We ran vdW-DF3-opt2 on In2NbMoS4 in Pmm2, orthorhombic and found that its D_calc is 5.53 g/cm^3, its signed distance to the hull of all other phases (positive above) is -20 meV/atom and its DOS at the Fermi level is 0.14 per eV per atom.